Computed values

1. InP (indium phosphide): DFT-PBE unit cell volume (8 atoms) 211.6 Å³
2. CdZnTe2 in I-42d, No. 122: DFT-PBEsol unit cell volume 494.3 Å³, number of formula units Z 4
3. Cd5MgS4TeSe in Pm, No. 6: DFT-PBEsol unit cell volume (Z = 1) 315.9 Å³
4. Ru (ruthenium) in Fm-3m, No. 225: WC unit cell volume (4 atoms) 54.11 Å³
5. W3NbSe2Te6 in Pm, No. 6: optB88-vdW unit cell volume (12 atoms) 317.7 Å³
6. BeHgGe2As4 in I-42m: DFT-PBEsol unit cell volume 355.2 Å³, number of formula units Z 2
7. Ge4Si5C3 in Pm: GFN1-xTB (tight binding) unit cell volume (Z = 1) 208.0 Å³
8. TiPdAu2 in Pmmn: EAM (force field) unit cell volume (Z = 2) 135.4 Å³, volume per atom 16.92 Å³
9. TiNb2SiGe5 in C2, No. 5: DFT-r2SCAN unit cell volume 283.4 Å³, number of formula units Z 2
10. Pd2NiSn in P4/mmm: PET-OMat-S (machine-learned potential) unit cell volume (4 atoms) 61.46 Å³, volume per atom 15.37 Å³
11. CsBaCuBr4 in P21/m, No. 11: r2SCAN+rVV10 unit cell volume (14 atoms) 461.6 Å³
12. LiTlHgTe2 in C2/m, No. 12: DFT-HSE06 unit cell volume (Z = 4) 640.7 Å³
13. Pb3Cd4Te2I10 in P-3m1: r2SCAN+rVV10 unit cell volume 696.2 Å³, number of atoms in the cell 19
14. RuGa2 in Fddd, No. 70: revTPSS unit cell volume 331.9 Å³, number of atoms in the cell 24, volume per atom 13.83 Å³
15. D022 tantalum trialuminide: TPSS unit cell volume (Z = 2) 125.6 Å³
16. Hg2AsBr in R3m, No. 160: DFT (LDA) unit cell volume (hexagonal axes, 12 atoms) 359.8 Å³, volume per atom 29.99 Å³
17. alpha-Ti in P63/mmc: BEEF-vdW unit cell volume (2 atoms) 34.52 Å³
18. ordered AgAl0.5In0.5 in R3m, No. 160: PET-MAD-S 1.6 (machine-learned potential) unit cell volume (hexagonal axes, 12 atoms) 238.5 Å³
19. Hf2TiS6 in P-1, No. 2: rev-vdW-DF2 unit cell volume 189.8 Å³, number of atoms in the cell 9
20. CaO (calcium oxide): PBE+D3(BJ) unit cell volume (Z = 4) 110.3 Å³
21. Sc4FeSeS2 in P2/m, No. 10: HSE12s unit cell volume 149.8 Å³, number of formula units Z 1
22. KBaBiWO6 in F-43m, No. 216: r2SCAN+rVV10 unit cell volume 607.2 Å³, number of formula units Z 4
23. ScVWO7 in P21/c, No. 14: r2SCAN+rVV10 unit cell volume (Z = 4) 500.8 Å³, volume per atom 12.52 Å³
24. B2NSb in P3m1, No. 156: DFT (LDA) unit cell volume 46.03 Å³, number of atoms in the cell 4